Calculated properties

Crystal & Space group & Theory & Result \\
\hline
La2CoAuC & P4/mmm, tetragonal & DFT-PBEsol & cell volume V 101.2 Å³; number of formula units Z 1 \\
LiYbSe2 & R-3m, rhombohedral & BEEF-vdW & cell volume (hexagonal axes) 271.3 Å³; number of formula units Z 3 \\